DFT results

Ag2HgSnTe4 (silver mercury tin telluride) (space group I-42m, tetragonal) / r²SCAN+rVV10 / interband ε2 (3 eV): 7.1 / interband ε2 (5 eV): 8.9
SnVSbO6 (space group P42nm) / r²SCAN+U / net moment: 0.0 μB per atom
zinc-blende GaAs (space group F-43m), As on Ga's site next to a vacancy of Ga / HSE (remark: As_Ga–v_Ga can rearrange into a lower defect; v_Ga can rearrange into a lower defect) / binding energy (positive if they attract) (As_Ga(+2) + v_Ga(-2) → As_Ga–v_Ga(0)): 1.38 eV / binding energy (positive if they attract) (As_Ga(+1) + v_Ga(-2) → As_Ga–v_Ga(-1)): 1.59 eV / binding energy (positive if they attract) (As_Ga(+1) + v_Ga(-3) → As_Ga–v_Ga(-2)): 1.02 eV
ZrFeRuSn intermetallic (space group F-43m, cubic) / r²SCAN+rVV10 / bulk modulus: 169 GPa
TlCu3Se2 (thallium copper selenide) (space group C2/m, monoclinic), +3% equibiaxial strain in (001), other strain components zero / GGA-PBEsol / energy relative to the unstrained cell: 10.85 meV/atom / mean in-plane stress, positive in tension: 2.770 GPa
C16H16F3NO4 (space group P-1) / r²SCAN+rVV10 / electrons per atom (filled shells, C 2p): 2.6 / band centre from the valence band top (filled shells, C 2p): -5.92 eV / electrons per atom (filled shells, H 1s): 0.7 / band centre from the valence band top (filled shells, H 1s): -5.99 eV / electrons per atom (filled shells, O 2p): 4.4 / band centre from the valence band top (filled shells, O 2p): -4.62 eV
Sr2RuO5 (space group Pnma) / r²SCAN / largest spin moment within a sphere: 0.93 μB / best other order less best altermagnet: -13 meV per magnetic atom
Li2CaBr4 (space group C2/m), (110) surface, 8.1 Å film / HSE / surface ionization energy: 7.8 eV